Simulation summary

| compound | space group | system | method | remark | result |
|---|---|---|---|---|---|
| tetragonal InGaTe₂ | I4/mcm | (101) surface, 5.2 Å thick film | HSE06 | doubtful: it includes the strain energy of another functional's geometry | surface energy 0.12 J/m^2 |
| high-pressure orthorhombic FeP₄ | - | - | r2SCAN | - | mean Fe Bader volume 10.0 Å^3; mean P Bader volume 15.1 Å^3 |
| hexagonal LaPt₅ | P6/mmm | - | PBEsol+SOC | - | electronic DOS in a window of about ±0.2 eV centered on the Fermi energy 0.653 states/eV per atom |
| monoclinic NaLiV₂Se₃S | C2/m | (001)-plane biaxial strain: +1.5% | r2SCAN+D3(BJ) | - | average volume per atom 17.3 Å³/atom |
| monoclinic BiSbNb₂O₈ | Cm | 1:1 superlattice | WC | - | average electron effective mass 0.79 m₀ |
| monoclinic VAl₁₃ | C2/m | - | r2SCAN | - | resistivity–mean free path product along the worst axis 22.3 ×10⁻¹⁶ Ω m² |
| La3Fe2Au2 | C2/m | - | PBEsol | - | electronic DOS in a window of about ±0.4 eV centered on the Fermi energy 0.974 states/eV per atom; highest zone-center phonon frequency of the computed cell 303.1 cm⁻¹ |
| orthorhombic Hf₄Nb₄InSn | Cmmm | - | PET-OMat-S (machine-learned potential) | - | compression modulus 122 GPa |
| NaNiO2 | P21/c | (010) surface, 13.5 Å film | PET-OMat-S (machine-learned potential) | - | surface energy 1.03 J/m^2 |
| BaIn2O4 | P21/m | holes | r2SCAN + spin-orbit coupling | - | Seebeck coefficient (1e+18 cm⁻³ doping, 900 K) 882 uV/K; Seebeck coefficient (1e+19 cm⁻³ doping, 900 K) 684 uV/K; Seebeck coefficient (1e+20 cm⁻³ doping, 900 K) 486 uV/K; Seebeck coefficient (1e+21 cm⁻³ doping, 900 K) 289 uV/K |
| tetragonal SiSn | P4₃22 | (001) surface, 4.5-Å-thick slab passivated with hydrogen | HSE06 | - | z_max − z_min of the non-H nuclei in the slab 3.062 Å; shortest distance between non-H atoms 2.333 Å |
| rhombohedral PtS₂ | R-3m | Ptᵢ | r2SCAN+rVV10 with HSE06 band edges | - | E(1-/2-) - E_VBM 1.69 eV; E_CBM - E(1-/2-) 0.07 eV |